Calculated properties

r²SCAN+rVV10 gives hexagonal AlSe (space group P-6m2, hexagonal) (absolute temperature 300 K) a median speed of the phonons responsible for heat conduction along the hardest heat-flow direction of 1.5 km/s and a median lifetime of heat-carrying phonons along the direction of lowest thermal conductivity of 57 ps. DFT-r2SCAN predicts that orthorhombic YGe3 (space group Cmcm, orthorhombic) (absolute temperature 300 K) has a v_median of heat carriers along the axis of largest κ of 1.6 km/s and a median lifetime of phonons carrying heat along the best-conducting direction of 2.6 ps. r²SCAN+rVV10 gives orthorhombic BaLu2Te4 (space group Pnma, orthorhombic) (absolute temperature 300 K) a v_median of heat carriers along the axis of largest κ of 1.1 km/s and a median lifetime of phonons carrying heat along the best-conducting direction of 14 ps. r²SCAN+rVV10 gives tetragonal BaAl2S4 (space group I422, tetragonal) (absolute temperature 600 K) a v_median of heat carriers along the axis of largest κ of 2.9 km/s and a median lifetime of phonons carrying heat along the best-conducting direction of 1.9 ps. DFT-r2SCAN predicts that triclinic CuV3O8 (space group P-1, triclinic) (absolute temperature 300 K) has a median speed of the phonons responsible for heat conduction along the hardest heat-flow direction of 1.8 km/s and a median lifetime of heat-carrying phonons along the direction of lowest thermal conductivity of 6.7 ps. DFT-r2SCAN gives monoclinic KBiO2 (space group C2/c, monoclinic) (absolute temperature 300 K) a v_median of heat carriers along the axis of largest κ of 1.6 km/s and a median lifetime of phonons carrying heat along the best-conducting direction of 16 ps. r²SCAN+rVV10 predicts that MgPSe2S (space group C2/m) (at 300 K) has a v_median of heat carriers along the axis of largest κ of 2.6 km/s and a median lifetime of phonons carrying heat along the best-conducting direction of 19 ps. DFT-r2SCAN predicts that Ta2Pt3S8 (space group Pbam) (at 600 K) has a v_median of heat carriers along the axis of largest κ of 2.1 km/s and a median lifetime of phonons carrying heat along the best-conducting direction of 13 ps. DFT-r2SCAN predicts that AlB2-type MgB2 (space group P6/mmm, hexagonal) (absolute temperature 300 K) has a v_median of heat carriers along the axis of largest κ of 5.6 km/s and a median lifetime of phonons carrying heat along the best-conducting direction of 4.1 ps. r²SCAN+rVV10 predicts that tetragonal Cs3Mg2Cl7 (space group I4/mmm, tetragonal) (absolute temperature 300 K) has a v_median of heat carriers along the axis of largest κ of 1.6 km/s and a median lifetime of phonons carrying heat along the best-conducting direction of 3.6 ps. r²SCAN+rVV10 predicts that monoclinic Ga2Te5 (space group C2/m, monoclinic) (absolute temperature 600 K) has a v_median of heat carriers along the axis of largest κ of 1.3 km/s and a median lifetime of phonons carrying heat along the best-conducting direction of 6.8 ps. DFT-r2SCAN predicts that Gd2Hf2O5S2 (space group I4/mmm) (at 300 K) has a v_median of heat carriers along the axis of largest κ of 2.2 km/s and a median lifetime of phonons carrying heat along the best-conducting direction of 16 ps. r²SCAN+rVV10 predicts that hexagonal BN (space group P-6m2, hexagonal) (absolute temperature 600 K) has a v_median of heat carriers along the axis of largest κ of 9.8 km/s and a median lifetime of phonons carrying heat along the best-conducting direction of 2.6 ps. r²SCAN+rVV10 gives 1T-HfSe2 (space group P-3m1) (at 600 K) a median speed of the phonons responsible for heat conduction along the hardest heat-flow direction of 1.3 km/s and a median lifetime of heat-carrying phonons along the direction of lowest thermal conductivity of 41 ps. DFT-r2SCAN gives orthorhombic Sr2ScAlO5 (space group Cmc2_1, orthorhombic) (absolute temperature 300 K) a median speed of the phonons responsible for heat conduction along the hardest heat-flow direction of 2.8 km/s and a median lifetime of heat-carrying phonons along the direction of lowest thermal conductivity of 13 ps. DFT-r2SCAN predicts that monoclinic MnRh2Te2Se2 (space group C2/m, monoclinic) (absolute temperature 600 K) has a v_median of heat carriers along the axis of largest κ of 1.7 km/s and a median lifetime of phonons carrying heat along the best-conducting direction of 3.2 ps.